Crystal, Space group, Functional, Conventional cell volume [Å³], Number of atoms in the cell, Volume per atom [Å³]
MgHf3As4, #221, SCAN, 156.2, 8, 19.53